Calculated properties

DFT-LDA predicts that HfTiRhCu3 [P4mm] has a net magnetic moment of 0.00 μB per formula unit.

GGA-PBEsol predicts that tetragonal ScCo4Sb2 [#136] has a magnetic moment of 3.04 μB per formula unit.

r2SCAN+rVV10 gives trigonal VHf2S6 [#162] (remark: another spin order may be lower) a magnetic moment of 1.00 μB per formula unit.

rMS-RPBEl predicts that Ag2Cr2TiSe6 [P-31m] (remark: other calculations of this phase find no net moment) has a total spin moment of 5.99 μB per formula unit.

r2SCAN meta-GGA gives monoclinic Li7AlTa2O10 [#5] a total magnetic moment per formula unit of 0.00 Bohr magnetons.

r2SCAN meta-GGA gives orthorhombic PbV2O4 [#65] (remark: another spin order may be lower) a total spin moment per formula unit of 4.00 μB.

rev-vdW-DF2 predicts that Th2GeBr2 [R-3m] has a net magnetic moment of 0.00 μB per formula unit.

r2SCAN meta-GGA predicts that K2AuSb [Cmcm] has a net moment per formula unit of 0.00 μB.